Computed values

At the r2SCAN+rVV10 level, CuCrS2 [P63mc] shows a ΔHf of -0.75 eV atom⁻¹.
At the r2SCAN+U level, a random solid solution of VxTi1−xO2 (x = 0.9) [Pnma] shows a mean atomic volume of 10.8 Å^3/atom.
According to r2SCAN meta-GGA, BaIn [Cmcm] has a shear modulus μ of 16.3 GPa, a Young's modulus of elasticity of 39.8 GPa, a transverse contraction ratio of 0.22, a crystallographic density Dx of 5.74 g/cc, a bulk modulus B of 24.0 GPa and an AU of 0.42.
According to r2SCAN with HSE06 band edges, Y vacancy in Y2S3 [Pnma] (site 4c at 0.19 0.25 0.5) (remark: further charges may be stable) has a transition level (+/3−) above Ev of 0.92 eV and a transition level (+/3−) below Ec of 0.53 eV.
According to r2SCAN+rVV10 with HSE06 band edges, cubic CoO(100) on a cubic MgAl2O4(100) substrate has a band offset VBM(film) − VBM(substrate) of 3.35 eV and a band offset CBM(film) − CBM(substrate) of -0.31 eV.
At the r2SCAN meta-GGA level, the (01-12) face of berlinite (AlPO4) [P3121] shows an E_surf of 0.97 J m-2.
At the optB86b-vdW level, PbSnO3 [P4mm] (remark: doubtful) shows a hole effective mass (harmonic mean over directions) of 1.717 m_0.
According to DFT (PBEsol), the (10-10) face of Ca2Pd6Sb3 [P-62m] (slab thickness = 19.7 Å) (remark: doubtful) has a density of states within about 0.2 eV of the Fermi energy of 0.388 states/eV per atom.